First-principles data

- Ca2MgP2 in P3m1: r2SCAN+rVV10 heat of formation -1.19 eV/atom
- NaTmPb2 in P4/mmm: r²SCAN heat of formation -0.41 eV/atom
- RaPb2F6 in Immm: HSE06 heat of formation -2.89 eV/atom
- YMnSbO in P4/nmm: r2SCAN+rVV10 heat of formation -1.97 eV/atom
- LuCu3Mn4O12 in Im-3: r²SCAN heat of formation -1.90 eV/atom
- Na(NH3)BH4 in Cc: r²SCAN heat of formation -0.35 eV/atom
- Na2Cu2TiSe4 in Pm: PBE heat of formation -0.87 eV/atom
- NaLaVO4 in Cmcm: r2SCAN+U heat of formation -2.86 eV/atom